Calculated properties

Zr2Co on α-Ga2O3(0001) by r²SCAN with HSE06 band edges (remark: this method failed its lab check) => EF − Ev at the interface 4.39 eV
film of largely disordered Ti3La on HfO2 by r²SCAN with HSE06 band edges (remark: a learned potential made the glass; doubtful) => EF − Ev at the interface 4.529 eV
amorphous Mg0.6Al0.4O1.2 on GaN by r²SCAN with hybrid band edges (remark: a learned potential made the glass) => barrier height for holes going from GaN to Mg0.6Al0.4O1.2 1.86 eV
Nb4O5 (201) [P4_2/nmc]/TlInS2 (0001) [P6_3/mmc] Schottky contact by r²SCAN+rVV10 with HSE06 band edges (remark: this method failed a lab check: a barrier's change between two metals on one substrate) => EF − Ev at the interface 0.96 eV